Computed values

Formula & Symmetry & Case & Theory & Remark & Result \\
\hline
KCuHfS$_3$ & Cmcm & at 300 K & r²SCAN & - & median speed of heat-carrying phonons along the highest-κ direction 1.9 km s⁻¹; median lifetime of heat-carrying phonons along the direction of highest thermal conductivity 7.2 ps \\
TiCoSi & P$\bar{6}$2m & - & r²SCAN & - & magnetic moment per atom 0.00 μB/atom \\
PbCd$_3$Cl$_8$ & R$\bar{3}$m & - & r²SCAN+rVV10 & - & conduction-band effective mass parallel to the ab plane 0.44 m0; electron effective mass m$_e$* along the c direction 0.54 m0 \\
NiV$_2$O$_6$ & C2/m & - & r²SCAN+U & - & specific heat at constant volume at 298 K 0.632 J g⁻¹ K⁻¹ \\
CdCo3P8O24 & C2 & - & r²SCAN+U & - & principal component of the electric field gradient at the cadmium site 4.41 ×10²¹ V/m²; EFG asymmetry parameter η at the Cd site 0.22 \\
fluorite CaF$_2$ & - & O on the F site next to a missing F atom (O$_\text{F}$–v$_\text{F}$) & HSE06 & - & (0/+) level relative to the valence band maximum 3.71 eV; (0/+) level's depth below the conduction band minimum 5.74 eV; (-/0) level relative to the valence band maximum 8.27 eV; (-/0) level's depth below the conduction band minimum 1.19 eV; (2-/-) level relative to the valence band maximum 9.20 eV; (2-/-) level's depth below the conduction band minimum 0.25 eV \\
Sc2SO6 & P212121 & - & r²SCAN & - & electronic dielectric permittivity ε$_{el}$ (r2SCAN meta-GGA) 4.31 \\
PdPt$_6$Sb$_2$ & Immm & - & r²SCAN & - & principal component of the electric field gradient at the palladium site -2.22 ×10²¹ V/m²; magnitude of e²qQ/h at the Pd site 35.5 MHz; maximum palladium nuclear quadrupole resonance (NQR) frequency 10.1 MHz; principal component of the electric field gradient at the antimony site -19.0 ×10²¹ V/m²; EFG asymmetry parameter η at the Sb site 0.25 \\
Co$_3$PtN & Pm$\bar{3}$m & - & vdW-DF-cx & - & density of electronic states g(E) within roughly 0.2 eV on either side of the Fermi level 1.095 states/eV per atom; spin polarization around the Fermi energy -64.45 %; highest spin magnetic moment among all atomic sites 1.499 Bohr magnetons \\
Fe$_2$Al & P$\bar{3}$m1 & (10$\bar{1}$0) facet, half a plane of Al termination above Fe & r²SCAN & - & site-projected magnetic moment of the outermost Fe atoms 2.88 Bohr magnetons \\
SO2 & P212121 & - & HSE06+D3 & - & calculated energy gap 4.49 eV \\
Hf$_3$SnO$_8$ & P2 & - & DD-RSH-CAM with spin-orbit coupling & - & calculated energy gap 6.81 eV \\
Cs$_3$K$_2$ScF$_9$ & P$\bar{3}$m1 & - & r²SCAN & - & transport spin polarization P$_t$ -100 % \\
Ca$_2$ZrPt$_7$P$_3$ & I$\bar{4}$m2 & - & r²SCAN & - & minimum platinum–phosphorus bond distance d$_{min}$ 2.29 angstrom; shortest Pt–Pt bond length 2.85 angstrom; minimum zirconium–platinum bond distance d$_{min}$ 2.85 angstrom; minimum calcium–phosphorus bond distance d$_{min}$ 3.02 angstrom \\
PdSe$_8$Cl$_2$ & Pbca & - & HSE06 & - & calculated monolayer bandgap E$_g$ 2.41 eV \\
ZrTi$_2$O$_3$ & P$\bar{6}$2m & - & r²SCAN+U & - & maximum on-site magnetic moment 0.70 Bohr magnetons; magnetisation μ$_{0M}$ 0.00 T; spin polarization ratio at the Fermi energy (absolute value) 0.00 %; FM stabilisation energy against the most favourable competing order -44.9 meV per magnetic atom \\
2D heterostructure YOI/phosphorene & - & - & r²SCAN+rVV10 & - & interfacial binding energy (E$_b$) 13.7 meV/Å²; vertical distance between the layers 3.71 angstrom; interface dipole energy -0.116 eV \\
TbNi3Ga2 & P6/mmm & - & r²SCAN & - & hyperbolic spectral bandwidth Δ(ħω) 0.00 eV; avg. Im ε$_{inter}$ for λ from 800 to 2500 nm 37 \\
CsNa$_2$Bi & Pmmn & at 1.5 GPa & r²SCAN & - & volume per atom 32.0 Å³ per atom \\
MgMn$_2$Au$_2$Sn & Imm2 & - & HSE06 & not the ground state; doubtful: it relaxed to a cell whose proportions differ from the given one's by over 8% & calculated energy gap 0.00 eV \\
Ca$_2$ScPd$_4$Ga$_3$ & P$\bar{4}$m2 & - & r²SCAN & - & real permittivity ε′ at 633 nm -7.6; imaginary permittivity ε″ at 633 nm 14 \\
beta-Si$_3$N$_4$ & - & Si self-interstitial (Si$_\text{i}$) & r²SCAN with HSE06 band edges & further charges may be stable & number of unpaired spins in charge state -4 0.00 \\
Ag$_{24}$TcSb$_7$O$_{31}$F & P1 & - & r²SCAN & - & mass per unit volume 7.55 g/cm^3; energy above the lowest-energy combination of other phases 41 meV per atom; E$_{coh}$ 3.63 eV/atom \\
Sb$_2$S$_3$ & P$\bar{1}$ & at 300 K & r²SCAN+rVV10 & - & cubic anharmonic force as a percentage of the harmonic force at classical thermal displacements 18; percentage contribution of four-phonon processes to the scattering of heat-carrying phonons 12; percent of lattice heat conduction due to interband phonon tunneling 16 \\